YSn2 [Cmmm, No. 65] by DFT-r2SCAN → electric field gradient (EFG) Vzz at yttrium nuclei 1.76 ×10²¹ V/m², asymmetry parameter of the electric field gradient at Y 0.53
V2Ni9Zn [P4/mmm, No. 123] by DFT-r2SCAN → electric field gradient (EFG) Vzz at vanadium nuclei 0.69 ×10²¹ V/m², asymmetry parameter of the electric field gradient at V 0.00, magnitude of CQ(V) 0.873 MHz, highest-frequency V NQR line 0.187 MHz, electric field gradient (EFG) Vzz at zinc nuclei 0.64 ×10²¹ V/m², asymmetry parameter of the electric field gradient at Zn 0.00
SrCaIrGa [R3m] by r2SCAN+rVV10 → electric field gradient (EFG) Vzz at strontium nuclei -1.71 ×10²¹ V/m², asymmetry parameter of the electric field gradient at Sr 0.00, magnitude of CQ(Sr) 12.6 MHz, highest-frequency Sr NQR line 2.10 MHz, electric field gradient (EFG) Vzz at calcium nuclei 0.20 ×10²¹ V/m², asymmetry parameter of the electric field gradient at Ca 0.00
BaCa6O(PO4)4 [R-3m, No. 166] by DFT-r2SCAN → electric field gradient (EFG) Vzz at barium nuclei 13.7 ×10²¹ V/m², asymmetry parameter of the electric field gradient at Ba 0.00, magnitude of CQ(Ba) 77.9 MHz, highest-frequency Ba NQR line 38.9 MHz, electric field gradient (EFG) Vzz at calcium nuclei 2.55 ×10²¹ V/m², asymmetry parameter of the electric field gradient at Ca 0.69